Computed values

Ni₆GaAl₂ [P3̄m1, trigonal] | r2SCAN meta-GGA | states at the Fermi level per eV per atom of its element (Ni 3d): 0.74 | states at the Fermi level per eV per atom of its element (Ga 4s): 0.041 | states at the Fermi level per eV per atom of its element (Ga 4p): 0.27 | states at the Fermi level per eV per atom of its element (Al 3p): 0.23
HfCoPtZn [F4̄3m, cubic] | r2SCAN meta-GGA | states at the Fermi level per eV per atom of its element (Hf 5d): 0.48 | states at the Fermi level per eV per atom of its element (Co 3d): 0.20 | states at the Fermi level per eV per atom of its element (Pt 5d): 0.13 | states at the Fermi level per eV per atom of its element (Zn 3d): 0.009
SrCuP₂ [Cmcm, orthorhombic] | r2SCAN meta-GGA | states at the Fermi level per eV per atom of its element (Sr 4d): 0.11 | states at the Fermi level per eV per atom of its element (Cu 3d): 0.13 | states at the Fermi level per eV per atom of its element (P 3p): 0.33
Sc₂MgHf [P4/mmm, tetragonal] | r2SCAN meta-GGA | states at the Fermi level per eV per atom of its element (Sc 3d): 1.01 | states at the Fermi level per eV per atom of its element (Hf 5d): 0.89
CrNbSe₄ [P2/m, monoclinic] | r2SCAN+rVV10 | states at the Fermi level per eV per atom of its element (Cr 3d): 0.073 | states at the Fermi level per eV per atom of its element (Nb 4d): 0.26 | states at the Fermi level per eV per atom of its element (Se 4p): 0.11
GdPd3 [Pm-3m] | r2SCAN meta-GGA | states at the Fermi level per eV per atom of its element (Gd 5d): 0.34 | states at the Fermi level per eV per atom of its element (Gd 4f): 0.014 | states at the Fermi level per eV per atom of its element (Pd 4d): 0.087
YSc3Ni4 [R-3m] | r2SCAN meta-GGA | states at the Fermi level per eV per atom of its element (Y 4d): 0.64 | states at the Fermi level per eV per atom of its element (Sc 3d): 0.55 | states at the Fermi level per eV per atom of its element (Ni 3d): 0.40
Sc₂PtAu₆ [C2/m, monoclinic] | r2SCAN meta-GGA | states at the Fermi level per eV per atom of its element (Sc 3d): 0.57 | states at the Fermi level per eV per atom of its element (Pt 5d): 0.23 | states at the Fermi level per eV per atom of its element (Au 5d): 0.073
Sr₂Pd₆SnB [R3̄m, rhombohedral] | r2SCAN meta-GGA | states at the Fermi level per eV per atom of its element (Sr 4d): 0.28 | states at the Fermi level per eV per atom of its element (Pd 4d): 0.20 | states at the Fermi level per eV per atom of its element (Sn 5s): 0.022 | states at the Fermi level per eV per atom of its element (Sn 5p): 0.72 | states at the Fermi level per eV per atom of its element (B 2p): 0.51
HfTi₃N₂ [C2/m, monoclinic] | r2SCAN meta-GGA | states at the Fermi level per eV per atom of its element (Hf 5d): 0.28 | states at the Fermi level per eV per atom of its element (Ti 3d): 1.10 | states at the Fermi level per eV per atom of its element (N 2p): 0.082
TaPd₆Te [P4/mmm, tetragonal] | r2SCAN meta-GGA | states at the Fermi level per eV per atom of its element (Ta 5d): 0.55 | states at the Fermi level per eV per atom of its element (Pd 4d): 0.28 | states at the Fermi level per eV per atom of its element (Te 5s): 0.052 | states at the Fermi level per eV per atom of its element (Te 5p): 0.81
Pd4AuHgAs [P4/mmm] | r2SCAN meta-GGA | states at the Fermi level per eV per atom of its element (Pd 4d): 0.15 | states at the Fermi level per eV per atom of its element (Au 5d): 0.039 | states at the Fermi level per eV per atom of its element (Hg 5d): 0.013 | states at the Fermi level per eV per atom of its element (As 4s): 0.041 | states at the Fermi level per eV per atom of its element (As 4p): 0.32
ZrTi2NiIr2Al3 [Amm2] | r2SCAN meta-GGA | states at the Fermi level per eV per atom of its element (Zr 4d): 0.22 | states at the Fermi level per eV per atom of its element (Ti 3d): 0.24 | states at the Fermi level per eV per atom of its element (Ni 3d): 0.23 | states at the Fermi level per eV per atom of its element (Ir 5d): 0.086 | states at the Fermi level per eV per atom of its element (Al 3p): 0.14
LaYPd₄Sn₂ [R3̄m, rhombohedral] | r2SCAN meta-GGA | states at the Fermi level per eV per atom of its element (La 5d): 0.80 | states at the Fermi level per eV per atom of its element (La 4f): 0.066 | states at the Fermi level per eV per atom of its element (Y 4d): 0.53 | states at the Fermi level per eV per atom of its element (Pd 4d): 0.28 | states at the Fermi level per eV per atom of its element (Sn 5s): 0.025 | states at the Fermi level per eV per atom of its element (Sn 5p): 0.66
VCoGe [Pnma] | r2SCAN meta-GGA | states at the Fermi level per eV per atom of its element (V 3d): 0.43 | states at the Fermi level per eV per atom of its element (Co 3d): 0.25 | states at the Fermi level per eV per atom of its element (Ge 4s): 0.005 | states at the Fermi level per eV per atom of its element (Ge 4p): 0.041
Ba₃CoC₄ [C2/m, monoclinic] | r2SCAN meta-GGA | states at the Fermi level per eV per atom of its element (Ba 5d): 0.50 | states at the Fermi level per eV per atom of its element (Co 3d): 0.18 | states at the Fermi level per eV per atom of its element (C 2p): 0.19